- triclinic GaSe2 (No. 2): r2SCAN+rVV10 unit cell volume 153.8 Å³, number of formula units Z 2
- rhombohedral Pt3AuSb8 (No. 148): r2SCAN cell volume V (hexagonal axes) 846.5 Å³, number of formula units Z 3
- trigonal In4Bi (No. 164): r2SCAN unit cell volume (Z = 1) 139.5 Å³
- rhombohedral AuScO2 (No. 166): r2SCAN volume of the conventional unit cell (hexagonal axes) 165.6 Å³, number of atoms in the cell 12, volume per atom 13.80 Å³